DFT results

[r²SCAN] Pd2RhSe4 in P-1: mean Bader charge (Pd) = 0.23 e, mean Bader charge (Rh) = 0.30 e, mean Bader charge (Se) = -0.19 e
[r²SCAN] CaPdCuAl in R3m: mean Bader charge (Ca) = 1.42 e, mean Bader charge (Pd) = -1.95 e, mean Bader charge (Cu) = -0.87 e, mean Bader charge (Al) = 1.40 e
[r²SCAN] Ti2Nb3Zn3 in Pmmm: mean Bader charge (Ti) = 1.06 e, mean Bader charge (Nb) = 0.09 e, mean Bader charge (Zn) = -0.80 e
[r2SCAN+rVV10] In2CrTe4 in P-3m1: mean Bader charge (In) = 0.76 e, mean Bader charge (Cr) = 0.95 e, mean Bader charge (Te) = -0.62 e
[r²SCAN] Ra3TcO6 in C2/m: mean Bader charge (Ra) = 1.61 e, mean Bader charge (Tc) = 2.55 e, mean Bader charge (O) = -1.23 e
[r²SCAN] BaNi3As3 in Pm-3n: mean Bader charge (Ba) = 1.39 e, mean Bader charge (Ni) = -0.03 e, mean Bader charge (As) = -0.43 e
[r2SCAN+rVV10] Zn(O2)F2 in P2/c: mean Bader charge (Zn) = 1.50 e, mean Bader charge (O) = 0.00 e, mean Bader charge (F) = -0.75 e
[r²SCAN] Rb10Au4O3 in I4/mmm: mean Bader charge (Rb) = 0.78 e, mean Bader charge (Au) = -0.83 e, mean Bader charge (O) = -1.49 e